Computed values

DFT-r2SCAN run on C15 Laves phase CeIr2(100), terminated by a half-occupied layer of Ce over 2 Ir finished: outward shift δz of outer Ce atoms with respect to mid-slab = -0.24 Å
DFT-r2SCAN run on FeIr7(110) (space group Fm-3m) finished: WF = 4.96 eV
DFT-r2SCAN run on Ba4Sr5 (space group I4/mmm) finished: normalized volume derivative of the magnetic moment, (V/M)(dM/dV) = -0.03, B = 9.8 GPa
DFT-r2SCAN run on KSmF4 (space group Pnma) finished: effective mass of electrons = 0.76 m0
r2SCAN+U run on CsFe(SO4)2 (space group P-3m1) finished: spacing between the uppermost valence band and the next one of like spin = 0.00 eV
DFT-r2SCAN run on Mg2Pd4YZn (space group R-3m) finished: main component Vzz of the EFG tensor at Y = -1.08 ×10²¹ V/m², (Vxx − Vyy)/Vzz at the Y site = 0.00, main component Vzz of the EFG tensor at Mg = 0.87 ×10²¹ V/m², (Vxx − Vyy)/Vzz at the Mg site = 0.00, magnitude of e²qQ/h at the Mg site = 4.20 MHz, highest nuclear quadrupole resonance frequency of magnesium = 1.26 MHz
r2SCAN+rVV10 run on AgClF2 (space group P-1) finished: V/N = 19.9 Å^3/atom
HSE12s run on AgBPt2 (space group Cmmm) finished: V/N = 14.6 Å^3/atom
DFT-r2SCAN run on Ge3SiO8 (space group P-421m) finished: E_f = -2.06 eV/atom
DFT-r2SCAN run on MnNi4 (space group Immm) finished: normalized volume derivative of the magnetic moment, (V/M)(dM/dV) = 0.55, B = 187 GPa
DFT-r2SCAN run on B6Ba2O12Zn (space group P-1) finished: dominant Raman mode frequency = 1519 cm-1, percentage of the total Raman spectral area in the strongest line = 9, differential Raman cross section per unit volume of the strongest line = 13 ×10⁻⁹ per cm per sr, summed Raman efficiency ΣS_i (all peaks) = 140 ×10⁻⁹ per cm per sr, mean ε∞ = 2.76
HSE06 + SOC run on BaCa2Te3 (space group P-3m1), mobile electrons finished: maximum S²σ/τ at 300 K = 10 ×10¹⁰ W/(m K² s), maximum S²σ/τ at 600 K = 27 ×10¹⁰ W/(m K² s), maximum S²σ/τ at 900 K = 47 ×10¹⁰ W/(m K² s)